According to r2SCAN+rVV10, BiPtTiO6 (#18) has a cell volume V (Z = 4) of 417.6 Å³.
At the DFT (r2SCAN) level, CsCu2GeF8 (#12) shows a unit cell volume of 359.5 Å³, a number of atoms in the cell of 24 and a volume per atom of 14.98 Å³.
According to DFT (LDA), Zr2TaC3 (#164) has a cell volume (Z = 1) of 70.77 Å³.
According to DFT (r2SCAN), NaGa4 (#139) has a conventional cell volume (Z = 2) of 196.0 Å³ and a volume per atom of 19.60 Å³.
According to DFT (PBEsol), RbAuICl (R3m) has a volume of the unit cell (hexagonal axes) of 590.4 Å³, a number of formula units Z of 3 and a volume per atom of 49.20 Å³.
At the HSE06+D3 level, CsOH (cesium hydroxide) (#36) shows a unit cell volume (12 atoms) of 211.8 Å³.
At the r2SCAN+D4 level, BSe (P-3m1) shows a unit cell volume (Z = 2) of 66.08 Å³ and a volume per atom of 16.52 Å³.
According to DFT (PBE), Heusler TiRu2Al (#225) has a unit cell volume of 227.0 Å³ and a number of atoms in the cell of 16.